| Formula | Space group | Theory | Remark | Result |
|---|---|---|---|---|
| hP12-WB2 | - | r2SCAN meta-GGA | - | total spin moment per formula unit 0.00 μB |
| Y6CoBr10 | P-1 | r2SCAN+rVV10 | other calculations of this phase find no net moment | magnetic moment per formula unit 1.00 μB |
| monoclinic sodium scandium titanium selenide (Na2ScTiSe4) | P2/m, #10 | r2SCAN meta-GGA | another spin order may be lower | magnetic moment per formula unit 1.00 μB |
| tetragonal strontium iron osmium oxide (Sr2FeOsO6) | P4/mmm, #123 | DFT-LDA | other calculations of this phase find no net moment | M_tot 4.75 μB per formula unit |
| Ca3GeSe4 | P4/mmm | r2SCAN+rVV10 | - | magnetic moment per formula unit 0.00 μB |
| monoclinic Si3H2S | C2/m, #12 | HSE06+D3 | - | magnetic moment per formula unit 0.00 μB |
| Tl4Ce3MnS8 | R-3m | r2SCAN+rVV10 | - | magnetic moment 0.00 μB per formula unit |
| cubic cesium rhenium chloride (Cs2ReCl6) | Fm-3m, #225 | r2SCAN meta-GGA | - | magnetic moment per formula unit 0.00 μB |
| monoclinic lead tin oxide (PbSnO4) | P2/c, #13 | r2SCAN meta-GGA | - | magnetic moment 0.00 μB/formula unit |
| trigonal CdGa2Ge2Te2I2 | P-3m1, #164 | r2SCAN+D4 | - | total magnetic moment 0.00 μB per formula unit |
| WMo2O7 | P-1 | r2SCAN+rVV10 | the magnetic order is undecided | magnetic moment per formula unit 0.00 μB |
| tetragonal cadmium indium tin nitride (CdIn2SnN4) | I-4, #82 | r2SCAN+rVV10 | - | magnetic moment 0.00 μB per formula unit |
| CaAu4Zn2 | I4/mmm | r2SCAN meta-GGA | - | magnetic moment 0.00 μB per formula unit |
| YbVO4 | I41/amd | r2SCANh | - | magnetic moment 1.00 μB per formula unit |
| rhombohedral Hf4AsN4Br2 | R-3m, #166 | r2SCAN+rVV10 | - | net magnetic moment 0.00 μB/formula unit |
| TiTcO4 | C2/m | r2SCAN+U | - | magnetic moment 0.00 μB per formula unit |